rev-vdW-DF2 gives P2Cl4 in P21/c a cell volume V (Z = 2) of 322.3 Å³.